Compound, Symmetry, Theory, Remark, Result
NbAs, Fm-3m, DFT-LDA, "doubtful: the pseudopotential, basis or grid may have caused an error", cell volume V 140.8 Å³; number of formula units Z 4
HfZrSe2Te2, C2/m, PBE+D3(BJ), -, cell volume V 318.5 Å³; number of formula units Z 2
triclinic Bi₅La₃O₄₀Tc₈, P1, r2SCANh, -, cell volume V 893.8 Å³; number of atoms in the cell 56; volume per atom 15.96 Å³
CuHg2AlS4, I-42m, PET-OMat-S+D3(BJ) (machine-learned potential), -, cell volume V (16 atoms) 346.1 Å³; volume per atom 21.63 Å³
CdZn2S3, P3m1, Stillinger-Weber (force field), -, cell volume V (Z = 1) 128.1 Å³
tetragonal Au₂Tm, I4/mmm, DFT (PBEsol), -, cell volume V (6 atoms) 116.8 Å³
monoclinic Be₂O₇SiY₂, P2₁, r2SCAN meta-GGA, -, cell volume V 509.3 Å³; number of atoms in the cell 48
tetragonal ordered Sn₀.₃Ge₀.₇, I-4m2, r2SCAN meta-GGA, -, cell volume V 527.4 Å³; number of atoms in the cell 20
Cd3Y4Fe2, P2/m, r2SCAN meta-GGA, -, cell volume V 210.6 Å³; number of atoms in the cell 9
rhombohedral boron arsenide (BAs), R3m, r2SCAN+rVV10, -, cell volume V (hexagonal axes) 244.6 Å³; number of formula units Z 9; volume per atom 13.59 Å³
WNi2Cu, P4/mmm, DFT-LDA, -, cell volume V 46.31 Å³; number of atoms in the cell 4
Rb2AgVS4, Fddd, rev-vdW-DF2, -, cell volume V 1759 Å³; number of atoms in the cell 64; volume per atom 27.49 Å³
tetragonal CuNiTi, I4mm, r2SCAN meta-GGA, -, cell volume V (6 atoms) 75.72 Å³
tetragonal Cd₂CuGaTe₄, I-4, r2SCAN meta-GGA, -, cell volume V 495.8 Å³; number of atoms in the cell 16
Ru3OsAl8, Immm, DFT (PBEsol), -, cell volume V 329.0 Å³; number of formula units Z 2
AlPO4, Fmmm, r2SCAN meta-GGA, -, cell volume V (Z = 8) 880.3 Å³; volume per atom 18.34 Å³
orthorhombic AlNb₅PtW, Pmm2, PET-OMat-S (machine-learned potential), -, cell volume V 138.4 Å³; number of formula units Z 1
trigonal AgGaSSe, P3₂, DFT (PBE), -, cell volume V 276.4 Å³; number of atoms in the cell 12
cubic BaCsF₆FrSr, F-43m, r2SCAN meta-GGA, -, cell volume V 951.3 Å³; number of atoms in the cell 40; volume per atom 23.78 Å³
rhombohedral F₆PdSn, R-3m, PET-MAD-S 1.6 (machine-learned potential), -, cell volume V (hexagonal axes) 308.3 Å³; number of atoms in the cell 24
monoclinic CdGa₄SSb₄, Cm, r2SCAN meta-GGA, -, cell volume V (20 atoms) 562.8 Å³; volume per atom 28.14 Å³
orthorhombic ordered In₀.₂₅Al₀.₂₅Ga₀.₅, Pmmm, PET-OMat-S (machine-learned potential), -, cell volume V (4 atoms) 82.04 Å³
isoferroplatinum (FePt₃), -, DFT (PBE), not the ground state, cell volume V 59.68 Å³; number of formula units Z 1
Ba3CaS4, Pm-3m, DFT (PBEsol), -, cell volume V 238.4 Å³; number of formula units Z 1